First-principles data

formula & symmetry & case & method & remark & dissociation barrier of adsorbed N₂ (r2SCAN) [eV] & Ea(N₂(g) dissociative adsorption, r2SCAN) [eV] & dissociative chemisorption energy of N₂ with fragments on neighbouring sites at the r²SCAN level [eV] & DFT-r2SCAN transition-state energy for bond cleavage in N₂ [eV] \\
\hline
orthorhombic Al₅GaFe₆ & Cmmm & (010) slab & DFT-r2SCAN & on the FeAl side of (010), next to Al and Fe & 1.61 & 1.28 & -2.05 & 1.275 \\